[r²SCAN+rVV10] NiIn2GeO6 in #146, gallium dopant on a germanium site, 1 of 4 replaced (remark: doubtful: it includes the strain energy of another functional's geometry): substitutional energy = 0.65 eV
[GAM] rock-salt InP in Fm-3m, Sn substituting for P, 1 in 27 (remark: doubtful): substitutional energy = 0.11 eV